DFT results

* orthorhombic TiHfO₄ (P2₁2₁2): MACE-MPA-0+D3(BJ) (machine-learned potential) unit cell volume 135.6 Å³, number of atoms in the cell 12, volume per atom 11.30 Å³